DFT results

Calculations on orthorhombic MgCoF4 (space group No. 65) with PET-OMat-S (machine-learned potential) yield a unit cell volume of 140.9 Å³ and a number of formula units Z of 2.
With EAM (force field), we obtain for orthorhombic W6Mo (space group No. 69) a cell volume V of 443.7 Å³, a number of atoms in the cell of 28 and a volume per atom of 15.85 Å³.
With r2SCAN+rVV10, we obtain for chalcopyrite MnSnAs2 a volume of the unit cell of 416.0 Å³ and a number of atoms in the cell of 16.
Calculations on Ti4Mn4Co4SnGe3 (space group P-43m) with SOGGA yield a conventional cell volume of 194.5 Å³ and a number of atoms in the cell of 16.
Calculations on cubic ZrTi3Ni4Sn4 (space group No. 215) with PET-OMAD-S (machine-learned potential) yield a unit cell volume of 207.9 Å³ and a number of atoms in the cell of 12.
Calculations on Ag6GaSb (space group Pmm2) with DFT-PBEsol yield a volume of the conventional unit cell (Z = 1) of 140.3 Å³.
With PET-MAD-S 1.6 (machine-learned potential), we obtain for Cu3Au-type Ni3Sn a cell volume (Z = 1) of 50.22 Å³ and a volume per atom of 12.55 Å³.
With PET-MAD-S 1.6 (machine-learned potential), we obtain for orthorhombic TaNbN2 (space group No. 44) a unit cell volume of 86.84 Å³ and a number of formula units Z of 2.